Computed values

1. YAgC₂O₆ (C2/c, #15), electron transport: r²SCAN+SOC absolute Seebeck coefficient S(T = 300 K) at doping level N = 1e+18 cm⁻³ -471 uV/K, absolute Seebeck coefficient S(T = 300 K) at doping level N = 1e+19 cm⁻³ -276 uV/K, absolute Seebeck coefficient S(T = 300 K) at doping level N = 1e+20 cm⁻³ -108 uV/K, absolute Seebeck coefficient S(T = 300 K) at doping level N = 1e+21 cm⁻³ -27 uV/K